[BLYP] tetragonal LaPd2As2 (space group I4/mmm): unit cell volume (Z = 2) = 213.2 Å³
[MACE-MPA-0 (machine-learned potential)] ScCa2BiO6 (space group P4/mmm): unit cell volume (10 atoms) = 143.2 Å³
[r2SCAN+U] triclinic La2MnCrO6 (space group P-1): unit cell volume = 240.4 Å³, number of atoms in the cell = 20
[r2SCAN+rVV10] Ba2AgBi (space group P4/mmm): unit cell volume (4 atoms) = 146.0 Å³, volume per atom = 36.50 Å³
[DFT-PBEsol] triclinic KHSO3 (space group P-1): unit cell volume (12 atoms) = 161.9 Å³
[DFT-r2SCAN] hexagonal NaI (space group P6_3/mmc): unit cell volume (Z = 2) = 134.8 Å³
[SevenNet-l3i5 (machine-learned potential)] orthorhombic CdZn2OTe2 (space group Imm2) (remark: doubtful: it relaxed to a cell whose proportions differ from the given one's by over 8%): unit cell volume (Z = 2) = 291.0 Å³, volume per atom = 24.25 Å³
[r2SCAN+D3(BJ)] HfVS2Se2 (space group P2/m): unit cell volume = 128.2 Å³, number of formula units Z = 1
[DFT-PBE] tetragonal K5Ca2Bi3 (space group I4/mmm): unit cell volume (Z = 2) = 844.0 Å³
[r2SCAN+rVV10] orthorhombic Ca2Cu (space group Pnma): unit cell volume = 361.2 Å³, number of formula units Z = 4
[DFT-PBEsol] hexagonal HfMoN2 (space group P-6m2): unit cell volume (4 atoms) = 49.35 Å³
[DFT-PBE] triclinic BiNiO(AsO4) (space group P-1): unit cell volume = 217.4 Å³, number of atoms in the cell = 16, volume per atom = 13.59 Å³
[MACE-MPA-0 (machine-learned potential)] trigonal AlSc2N3 (space group P-3m1): unit cell volume (Z = 1) = 63.03 Å³
[TM] Ni3Si (space group Pm-3m): unit cell volume (Z = 1) = 41.49 Å³
[r2SCAN+rVV10] V2Se (space group P4/nmm): unit cell volume (6 atoms) = 94.38 Å³
[SevenNet-l3i5 (machine-learned potential)] orthorhombic MnSeO4 (space group Cmcm): unit cell volume = 334.4 Å³, number of formula units Z = 4, volume per atom = 13.93 Å³
[PET-OMAD-S (machine-learned potential)] CaRuRhC2 (space group I-4m2): unit cell volume (10 atoms) = 136.8 Å³, volume per atom = 13.68 Å³
[MACE-MPA-0 (machine-learned potential)] trigonal ScGa3O6 (space group P-3m1): unit cell volume (10 atoms) = 110.0 Å³
[SevenNet-0 (machine-learned potential)] tetragonal TaSiC2 (space group P-4m2): unit cell volume (4 atoms) = 49.14 Å³, volume per atom = 12.28 Å³
[r2SCAN+rVV10] tetragonal V3S2 (space group I4/mmm): unit cell volume (Z = 2) = 149.2 Å³
[DFT-r2SCAN] rhombohedral CsO3Cl (space group R3m): unit cell volume (hexagonal axes, Z = 3) = 291.4 Å³
[DFT-PBEsol] orthorhombic AlTiZnGa (space group Pmmm): unit cell volume (Z = 1) = 58.74 Å³, volume per atom = 14.68 Å³
[DFT-r2SCAN] hexagonal HfRh6Ge3P (space group P-6m2): unit cell volume = 161.3 Å³, number of formula units Z = 1, volume per atom = 14.66 Å³
[DFT-r2SCAN] Zr3NbC (space group C2/m): unit cell volume = 371.4 Å³, number of formula units Z = 4
[r2SCAN+rVV10] tetragonal BaMg4Si3 (space group P4/mmm): unit cell volume (Z = 1) = 181.3 Å³
[r2SCAN+D3(BJ)] monoclinic TaW2S6 (space group Cm): unit cell volume (18 atoms) = 329.1 Å³
[DFT-PBE] tetragonal SnScSbS4 (space group I-4m2): unit cell volume = 334.2 Å³, number of atoms in the cell = 14
[PET-OMat-S (machine-learned potential)] Zr3Ge3N8 (space group R3): unit cell volume (hexagonal axes) = 557.2 Å³, number of atoms in the cell = 42
[PBE+D3(BJ)] rhombohedral PbSnAs2 (space group R3m): unit cell volume (hexagonal axes, Z = 3) = 404.7 Å³
[PBE+U] monoclinic NaFeAs2O7 (space group C2): unit cell volume (22 atoms) = 282.7 Å³
[r2SCAN+rVV10] monoclinic Sn3SbAs (space group P2_1/m): unit cell volume (10 atoms) = 271.3 Å³
[DFT-PBE] Ta2WB5 (space group Amm2): unit cell volume (16 atoms) = 157.4 Å³, volume per atom = 9.840 Å³